Computed values

| crystal | space group | theory | remark | result |
|---|---|---|---|---|
| TiTeO4 | Cmmm, orthorhombic | PET-MAD-S 1.6+D3(BJ) (machine-learned potential) | - | unit cell volume (12 atoms) 144.6 Å³; volume per atom 12.05 Å³ |
| Ba2SrCaBi2Br2 | R3m | rev-vdW-DF2 | - | volume of the conventional unit cell (hexagonal axes) 1007 Å³; number of atoms in the cell 24 |
| La2GaAl2Ge | P-6m2, hexagonal | DFT-PBEsol | - | cell volume V (Z = 1) 139.6 Å³ |
| D03 Fe3Ni | - | DFT-PBEsol | - | volume of the conventional unit cell (16 atoms) 177.5 Å³ |
| TiW2B4 | Immm, orthorhombic | DFT-r2SCAN | - | unit cell volume 133.6 Å³; number of atoms in the cell 14 |
| BaAgGe3 | I4mm | PET-OMAD-S (machine-learned potential) | - | cell volume V (Z = 2) 223.7 Å³ |
| Zr4SeS | P-6m2, hexagonal | revTPSS | - | unit cell volume 124.7 Å³; number of formula units Z 1; volume per atom 20.79 Å³ |
| ordered In0.5Ga0.5P0.25Sb0.75 | P3m1, trigonal | DFT-r2SCAN | - | unit cell volume 236.6 Å³; number of atoms in the cell 8 |
| CuInPbTe3Se | P1, triclinic | DFT (LDA) | - | conventional cell volume (Z = 1) 210.3 Å³ |
| La2OsFeSi4 | Pm, monoclinic | DFT-PBEsol | - | cell volume (Z = 1) 145.7 Å³; volume per atom 18.21 Å³ |
| nickel stannate | R3c, rhombohedral | r²SCAN+U | - | volume of the conventional unit cell (hexagonal axes, Z = 6) 330.9 Å³; volume per atom 11.03 Å³ |
| L10 iron palladium | - | CHGNet 0.3.0 (machine-learned potential) | doubtful: it relaxed to a cell whose proportions differ from the given one's by over 8% | unit cell volume (Z = 1) 27.72 Å³ |
| Mg7FeO8 | P4/mmm, tetragonal | SevenNet-l3i5 (machine-learned potential) | - | unit cell volume (16 atoms) 156.4 Å³ |
| GaAl6N4As3 | R3m, rhombohedral | DFT (LDA) | - | volume of the unit cell (hexagonal axes, 42 atoms) 611.4 Å³ |
| LuSb2O4Cl | P4/mmm | DFT-PBEsol | - | unit cell volume (Z = 1) 119.5 Å³ |
| MgPd5 | Cmmm | DFT (LDA) | - | unit cell volume (Z = 2) 172.1 Å³ |
| ordered Mg0.8Zn0.2O | R-3m, rhombohedral | PET-MAD-S 1.6 (machine-learned potential) | - | volume of the unit cell (hexagonal axes, 30 atoms) 281.5 Å³ |
| MgCd2HgTe4 | R3m, rhombohedral | DFT-HSE06 | - | volume of the conventional unit cell (hexagonal axes) 838.7 Å³; number of formula units Z 3 |
| Zr5VC6 | C2/m, monoclinic | DFT-PBEsol | - | unit cell volume (Z = 2) 288.7 Å³; volume per atom 12.03 Å³ |
| Sr2CAs2BrI | Cm | DFT-r2SCAN | - | unit cell volume (Z = 2) 461.1 Å³ |
| LaGaGe | I4_1md, tetragonal | r²SCAN+SOC | - | cell volume (Z = 4) 280.9 Å³ |
| KSc21Te32 | P2/m, monoclinic | r²SCAN+rVV10 | - | cell volume 1626 Å³; number of formula units Z 1 |
| CsTl2AtF2 | P2_1/m, monoclinic | r²SCAN+rVV10 | - | volume of the unit cell (Z = 2) 367.3 Å³ |
| CdAg | P4/nmm, tetragonal | DFT-PBEsol | - | unit cell volume 73.43 Å³; number of atoms in the cell 4; volume per atom 18.36 Å³ |